Formula & Method & Remark & Result \\
\hline
Pnnm Pd2B(010) on I4/mmm Ca4Bi2O(001) & r²SCAN+rVV10 & this method failed a lab check: work of separation & interface separation energy 1.72 J/m^2 \\
Mg(0001)/TiSi₂(001) (Cmcm) interface, lattice match 3 & r²SCAN+rVV10 & - & interface separation energy 1.77 J/m^2; smallest cross-interface atomic separation 2.64 Å; contact potential difference Φ(film) − Φ(substrate) -0.727 eV \\
Fm-3m Ir(111) on Pmmn Cu3Sn(100) & r²SCAN+rVV10 & - & interface separation energy 4.21 J/m^2; smallest cross-interface atomic separation 2.64 Å; contact potential difference Φ(film) − Φ(substrate) 0.862 eV \\
AuSn(0001)/Ti₂GaC(0001) interface & r²SCAN+rVV10 & - & interface separation energy 3.83 J/m^2; smallest cross-interface atomic separation 2.71 Å \\
Fm-3m SrO(100) on I-4 ZnAl2Te4(100) & r²SCAN+rVV10 & - & interface separation energy 0.230 J/m^2; smallest cross-interface atomic separation 2.19 Å; interfacial dipole shift -1.33 eV \\
AlGaN₂(010) [wurtzite (10-10)]/Cu₂O(111) interface & r²SCAN+rVV10 & - & interface separation energy 2.38 J/m^2; smallest cross-interface atomic separation 1.89 Å; interfacial dipole shift 0.0264 eV \\
W(110) on N-ended TaN(11−21) (ε-TaN structure) & r²SCAN+rVV10 & - & work of interfacial separation per unit area 3.87 J/m^2; adhesion energy Wad (capped at twice the metal's surface energy) 3.87 J/m^2; contact angle 91 °; film–substrate separation 1.18 Å \\
Fm-3m K2O(111) on Pnnm InS(010) & r²SCAN+rVV10 & - & interface separation energy 0.425 J/m^2; smallest cross-interface atomic separation 3.19 Å; interfacial dipole shift -2.91 eV \\
TiAl(110)/RuS₂(100) interface & r²SCAN+rVV10 & this method failed a lab check: work of separation & interface separation energy 2.88 J/m^2 \\
Cr₃C(010)/SnSe(010) (Cmcm) interface & r²SCAN+rVV10 & this method failed a lab check: work of separation & interface separation energy 2.50 J/m^2 \\
NaInS₂(101̄1)/Y₂O₃(110) interface & r²SCAN+rVV10 & - & interface separation energy 0.85 J/m^2; smallest cross-interface atomic separation 2.14 Å; interfacial dipole shift 0.41 eV \\
Na(100)/YSe(100) interface, lattice match 2 & r²SCAN+rVV10 & - & interface separation energy 0.568 J/m^2; smallest cross-interface atomic separation 2.84 Å; contact potential difference Φ(film) − Φ(substrate) 0.00359 eV \\